Simulation summary

We ran r2SCAN+rVV10, harmonic on MgHgTeSe (space group R3m) and found that its ratio of the frequencies just above and just below the lowest phonon gap in r2SCAN (1 for a gapless spectrum) is 1.36, its phonon zero-point energy computed with the r2SCAN functional is 24.3 meV per atom and its r2SCAN vibrational entropy at 298 K is 177.2 J/(mol K).
When calcite-type indium borate (InBO3) (space group R-3c) (element: O) is calculated with r2SCAN, harmonic, the ratio of the frequencies just above and just below the lowest phonon gap in r2SCAN (1 for a gapless spectrum) is 1.07, the phonon zero-point energy computed with the r2SCAN functional is 97.4 meV per atom, the r2SCAN vibrational entropy at 298 K is 76.5 J/(mol K), the O phonon band center from r2SCAN is 515 cm⁻¹, the ⟨F⟩_O (r²SCAN) is 337 N/m and the single-axis r.m.s. atomic displacement √⟨u²⟩ of O at T = 0 K (r2SCAN meta-GGA) is 0.0542 Å.
We ran r2SCAN, harmonic on MoRu2 (space group C2/m) and found that its ratio of the frequencies just above and just below the lowest phonon gap in r2SCAN (1 for a gapless spectrum) is 1, its phonon zero-point energy computed with the r2SCAN functional is 32.6 meV per atom and its r2SCAN vibrational entropy at 298 K is 92.4 J/(mol K).
When Ba6ZrO8 (space group Fm-3m) is calculated with r2SCAN, harmonic, the ratio of the frequencies just above and just below the lowest phonon gap in r2SCAN (1 for a gapless spectrum) is 1.15, the phonon zero-point energy computed with the r2SCAN functional is 39.2 meV per atom and the r2SCAN vibrational entropy at 298 K is 470 J/(mol K).
When Rb2ScSbSe4 (space group R-3m) is calculated with r2SCAN, harmonic, the ratio of the frequencies just above and just below the lowest phonon gap in r2SCAN (1 for a gapless spectrum) is 1, the phonon zero-point energy computed with the r2SCAN functional is 21.0 meV per atom and the r2SCAN vibrational entropy at 298 K is 345.6 J/(mol K).
We ran r2SCAN, harmonic on LuCuSe2 (space group P3m1) and found that its ratio of the frequencies just above and just below the lowest phonon gap in r2SCAN (1 for a gapless spectrum) is 1, its phonon zero-point energy computed with the r2SCAN functional is 24.1 meV per atom and its r2SCAN vibrational entropy at 298 K is 158.8 J/(mol K).
When TlLaTe4 (space group P4/nbm) is calculated with r2SCAN+rVV10, harmonic, the ratio of the frequencies just above and just below the lowest phonon gap in r2SCAN (1 for a gapless spectrum) is 1.09, the phonon zero-point energy computed with the r2SCAN functional is 15.8 meV per atom and the r2SCAN vibrational entropy at 298 K is 306.6 J/(mol K).
We ran r2SCAN, harmonic on SmNbB4 (space group P6/mmm) and found that its ratio of the frequencies just above and just below the lowest phonon gap in r2SCAN (1 for a gapless spectrum) is 1.56, its phonon zero-point energy computed with the r2SCAN functional is 85.2 meV per atom and its r2SCAN vibrational entropy at 298 K is 84.0 J/(mol K).